r2SCAN meta-GGA run on LuPt2Al intermetallic (space group Fm-3m) finished: E_form = -1.13 eV per atom
r²SCANh run on rhombohedral BiAlO3 (space group R3c) finished: E_form = -2.25 eV per atom
r²SCAN+rVV10 run on ReCsH2Br8 (space group C2/m) finished: E_form = -0.62 eV per atom
r²SCAN+rVV10 run on MnSe2O8 (space group C2/m) finished: E_form = -0.86 eV per atom
r²SCAN+SOC run on C3Si4Ge7 (space group R3m) (remark: doubtful: it includes the strain energy of another functional's geometry) finished: E_form = 0.46 eV per atom
r2SCAN meta-GGA run on Co3B2 (cobalt boride) (space group P-1) finished: E_form = -0.19 eV per atom
r²SCAN+rVV10 run on Cs2PdWSe4 (cesium palladium tungsten selenide) (space group Fddd) finished: E_form = -0.91 eV per atom
r²SCAN+rVV10 run on La2GeI2 (space group R-3m) finished: E_form = -1.49 eV per atom
r2SCAN meta-GGA run on Ni6SnSb (nickel tin antimonide) (space group P4/mmm) finished: E_form = -0.12 eV per atom
r2SCAN meta-GGA run on ScMgNiRh intermetallic (space group F-43m) finished: E_form = -0.58 eV per atom
r2SCAN meta-GGA run on Sc2MnZn intermetallic (space group P4/mmm) finished: E_form = -0.22 eV per atom
PET-OMAD-S (machine-learned potential) run on SnZnCu2Se2S2 (space group Fmm2), (1+1) SL finished: E_form = -0.42 eV per atom